ordered Mg0.4Cd0.6Se (No. 119), vacant selenium site (Va(Se)), Wyckoff 2c, x = 0, y = 0.5, z = 0.25 by r2SCAN+rVV10 with HSE06 band edges => (2+/0) defect level above the top of the valence band 1.05 eV, (2+/0) defect level below the bottom of the conduction band 1.21 eV
Ba3Ga4 intermetallic (No. 71) by r2SCAN => magnetization M 0.0 μB/atom